Within r²SCAN, SnNi2Te (P-6m2) is found to have a mean atomic volume of 17 Å^3/atom.
Within r²SCAN, Pb3Cu3(PO4)4 (C2/c) is found to have a mean atomic volume of 14 Å^3/atom.
Within PBEsol, InBiP2 (R3m) is found to have a mean atomic volume of 22 Å^3/atom.
Within r²SCAN, Na3HClF (C2/m) is found to have a mean atomic volume of 16 Å^3/atom.